* monoclinic FrPbSb in C2/m: r2SCAN+rVV10 interband onset 0.66 eV, sunlight absorbed by an opaque piece 65 %, daylight through a 10 nm film 38 %, width of hyperbolic range 0.00 eV, mean interband ε2 from 800 to 2500 nm 3.5
* orthorhombic Li₄Ba₃Sb₄ in Immm: r2SCAN+rVV10 interband onset 0.96 eV, sunlight absorbed by an opaque piece 67 %, daylight through a 10 nm film 48 %, width of hyperbolic range 0.00 eV, mean interband ε2 from 800 to 2500 nm 1.5
* monoclinic CuScTe₂ in P2/m: r2SCAN+rVV10 interband onset 0.84 eV, sunlight absorbed by an opaque piece 59 %, daylight through a 10 nm film 37 %, width of hyperbolic range 0.00 eV, mean interband ε2 from 800 to 2500 nm 5.5
* cubic SeBr₂ (selenium dibromide) in Fd-3m: r2SCAN+rVV10 interband onset 1.00 eV, sunlight absorbed by an opaque piece 68 %, daylight through a 10 nm film 55 %, mean interband ε2 from 800 to 2500 nm 3.1